Crystal	Symmetry	Method	Result
Mg<sub>2</sub>GaSbN<sub>4</sub>	Pc	r²SCAN	unit cell volume (16 atoms) 206.1 Å³
CuCm<sub>2</sub>(SO<sub>4</sub>)<sub>2</sub>(TeO<sub>3</sub>)<sub>2</sub>	P-1	r²SCAN	cell volume (21 atoms) 293.6 Å³; volume per atom 13.98 Å³
FeRu<sub>3</sub>Ga<sub>4</sub>	P4/mmm	MACE-MPA-0 (machine-learned potential)	cell volume (Z = 1) 110.7 Å³; volume per atom 13.84 Å³
In<sub>3</sub>GaTe<sub>3</sub>Se	P1	LDA	volume of the unit cell 211.9 Å³; number of formula units Z 1